Simulation summary

[optPBE-vdW] chalcopyrite SnZnAs2, +1% equibiaxial strain in (001), other strain components zero: lowest optical-branch frequency at the BZ center (negative for an imaginary mode) = 59.13 cm⁻¹
[hybrid DFT (HSE06)] orthorhombic ZrMo2N [Cmmm, no. 65]: lowest optical-branch frequency at the BZ center (negative for an imaginary mode) = 118.3 cm⁻¹
[r2SCAN with HSE06 band edges] monoclinic Al2Cu2TeSe3 [C2, no. 5]: Fermi-level limit for hole doping measured upward from the top of the valence band = 0.03 eV, n-type pinning energy below the conduction band minimum = 1.05 eV
[DFT (r2SCAN)] rhombohedral Cu3Fe [R-3m, no. 166]: product of resistivity and electron mean free path along the least favourable axis = 10.6 ×10⁻¹⁶ Ω m², transport spin polarization Pt = 53 %
[r2SCAN+SOC] monoclinic Sc3LaS6 [P21/m, no. 11]: valence-band spin-splitting energy = 0.00 meV, spin-splitting coefficient αVB = 0.00 eV Å, CB spin splitting = 0.00 meV, coefficient α of the linear-in-k spin splitting in the conduction band = 0.00 eV Å
[r2SCAN+rVV10 with HSE06 band edges] film of cubic Sr3SnO (110) on cubic CsF (110) (remark: this method failed a lab check: a barrier's change between two metals on one substrate): n-type Schottky barrier = 0.810 eV, p-type Schottky barrier = 6.54 eV
[hybrid DFT (HSE06)] tetragonal PbCa17O18 [P4/mmm, no. 123]: calculated Eg (with SOC) = 2.76 eV, ρ = 3.86 g/cm³, energy relative to competing phases = 24 meV per atom
[r2SCAN+SOC] monoclinic Ga3InP2Sb2 [C2, no. 5]: calculated minimum direct energy gap = 0.778 eV
[DFT (r2SCAN)] Ba3V4O13 [C2/c], (100) surface, ending in Ba over 2 O: isotropic surface stress f (tensile positive) = 0.1 N/m
[DFT-PBEsol] tetragonal NiAu2Sr2O2Se2 [I4/mmm, no. 139] (remark: without LO-TO splitting): highest Γ-point phonon frequency = 419 cm⁻¹
[DFT (r2SCAN)] orthorhombic PdMgSr [Pnma, no. 62]: interband ε2 at 0.5 eV = 54, interband ε2 at 0.75 eV = 48, interband ε2 at 1 eV = 36, interband ε2 at 1.25 eV = 24, interband ε2 at 1.5 eV = 19, interband ε2 at 2 eV = 12
[hybrid DFT (HSE06)] Cs3Ru2OCl10 [I4/mmm]: calculated band-gap energy = 0.81 eV
[DFT (r2SCAN)] V3Cr3Mn2 [Pmmm]: CIELAB lightness L* = 77, CIE 1976 a* coordinate = 0.00, yellowness (b*) = -3, chroma in the CIE L*a*b* colour space = 3
[r2SCAN+rVV10] Ag3(AsF6)F2 [C222]: n-type DOS effective mass = 0.72 m0, NC (300 K) = 1.5e+19 cm⁻³, ΔE to next CB = 1.67 eV, mh = 7.4 m0, mh* (DOS) = 9.7 m0, 300 K effective density of valence-band states NV = 7.6e+20 cm⁻³
[r2SCAN+SOC] monoclinic In2Ba7Se6F8 [C2/m, no. 12]: thermoelectric power of the undoped crystal along its lowest-resistivity direction at 900 K = -789 μV/K, Seebeck coeff. (intrinsic, 2nd most conductive direction, 900 K) = -787 μV/K, zero-doping Seebeck coefficient at 900 K in the third most conductive principal direction = -164 μV/K
[DFT (r2SCAN)] PtSi3As2 [P1]: powder SHG coefficient = 118 pm/V, maximum SHG coefficient d for parallel pump and harmonic polarizations = 259 pm/V, nonlinear optical Miller delta δM = 0.021 pm/V
[DFT (r2SCAN)] Ba4SrAl6 [P-6m2]: DOS at EF = 0.77 per eV per atom
[WC] orthorhombic Al6P5As [C222, no. 21], under an applied pressure of 2 GPa: calculated band-gap energy = 1.29 eV
[hybrid DFT (HSE06)] triclinic C24H26Co [P-1, no. 2]: largest sphere-integrated Co moment magnitude = 0.91 μB
[DFT (r2SCAN)] tetragonal Ga6PtSr [P4/mmm, no. 123]: CIELAB lightness L* = 79, CIE 1976 a* coordinate = 1, yellowness (b*) = 0.00, chroma in the CIE L*a*b* colour space = 1
[DFT (r2SCAN)] orthorhombic InPd2 [Pnma, no. 62]: V/N = 16.6 Å^3/atom
[DFT (r2SCAN)] Zn2HfSnO6 [R3]: direction-averaged optical dielectric constant = 4.304, polarization-averaged long-wavelength refractive index = 2.075, ne − no = -0.106
[v2-sregTM] (11-20) hexagonal GaPt2Mg4Si surface [P-6m2, no. 187], 10.8-Å-thick slab: density of states within about 0.2 eV of the Fermi energy = 0.276 states/eV per atom
[HISS] monoclinic Au6MnHf [C2/m, no. 12], under uniaxial strain of +2.4% in the [010] direction: density of states within about 0.2 eV of the Fermi energy = 0.260 states/eV per atom, spin polarisation near the Fermi level = 4.10 %, maximum spin magnetic moment on a single atom = 4.678 μB, energy relative to the unstrained structure = 2.295 meV per atom, uniaxial normal stress (compression negative) = 1.780 GPa
[hybrid DFT (HSE06)] hafnon (HfSiO4), defect pair of the hafnium vacancy and hydrogen at an interstitial site: (-/3-) thermodynamic transition level above the valence band edge = 1.89 eV, (-/3-) thermodynamic transition level below the conduction band edge = 5.35 eV
[hybrid DFT (HSE06)] hexagonal TaMoWC3 [P-6, no. 174], using the WMoCrC3 cell parameters: calculated band-gap energy = 0.00 eV
[DFT (r2SCAN)] benitoite-type ZrBaSi3O9: ρ = 3.78 g/cm³, energy relative to competing phases = -10 meV per atom, cohesion energy = 6.67 eV atom⁻¹; vs experiment: density = 3.82 g/cm³ (bazirite, natural mineral)
[r2SCAN+rVV10 with HSE06 band edges] film of cubic TiN (100) on cubic Ge (100) (remark: this method failed a lab check: a barrier's change between two metals on one substrate): n-type Schottky barrier = 0.898 eV, p-type Schottky barrier = -0.227 eV; vs experiment: TiN on Ge: Schottky barrier for electrons = 0.18 eV (n-type, sputtered, annealed at 350 C, 1 nm Ti-Ge-N interlayer), Schottky barrier for holes = 0.5 eV (p-type, sputtered, annealed at 350 C, 1 nm Ti-Ge-N interlayer)
[r2SCAN with HSE06 band edges] tetragonal GeS2 [I-42d, no. 122], phosphorus-on-sulfur substitution, defect formation energy minimized over growth conditions: formation energy with the Fermi level at midgap = 1.24 eV
[DFT (r2SCAN)] monoclinic ZrCu2Se2S [C2/m, no. 12]: calculated band-gap energy = 0.65 eV
[DFT (r2SCAN)] orthorhombic AgY2S [Cmcm, no. 63]: electron-phonon coupling parameter λep = 0.39, share of the total EPC constant due to the three lowest-frequency phonon branches = 32 %, SC transition temperature (Tc) = 0.17 K, superconducting Tc from anisotropic theory = 0.20 K, superconducting transition temperature from the McMillan formula = 0.21 K, Allen–Dynes Tc = 0.21 K
[DFT (r2SCAN)] tetragonal Bi2PdFeTi2 [I-42d, no. 122]: 11 component of the elastic stiffness tensor in Voigt notation = 151 GPa, 12 component of the elastic stiffness tensor in Voigt notation = 65.6 GPa, 13 component of the elastic stiffness tensor in Voigt notation = 59.9 GPa, 33 component of the elastic stiffness tensor in Voigt notation = 153 GPa, 44 component of the elastic stiffness tensor in Voigt notation = 42.7 GPa, 66 component of the elastic stiffness tensor in Voigt notation = 35.2 GPa